First-principles data

Within r2SCAN, TiMn$_2$Al$_5$ (114) (I4/mmm) is found to have a r2SCAN-calculated chlorine adsorption energy ΔE_Cl of -1.525 eV.